Cs2AgCl7 (space group I4/mmm) (+2.4% uniaxial strain along [001]) was studied in DD-RSH-CAM, where its calculated smallest direct gap equals 2.601 eV. Within PBE0, GaB4As3PSb (space group P1, No. 1) (+2% biaxial strain in the (100) plane) is found to have a calculated smallest direct gap of 3.087 eV. B3PAsSb (space group P3m1, No. 156) was studied in r2SCAN meta-GGA, where its calculated smallest direct gap equals 1.703 eV. Within DFT (PBEsol), CdAs2 (space group I4122) (-3% biaxial strain in the (110) plane) is found to have a calculated smallest direct gap of 0.838 eV.